Calculated properties

Task: estimate the r²SCAN+rVV10 with independent particles and HSE06's gap result for perovskite strontium hafnium sulfide (gap: HSE06, wavelength: 248, thickness: 500).
Answer: polarization anisotropy of the absorption onset 0.03 eV, absorption coefficient at 248 nm 88.15 per μm, theoretical maximum solar cell efficiency for a film 500 nm thick 14.7 % and electronic contribution to the relative permittivity at the independent-particle level 7.11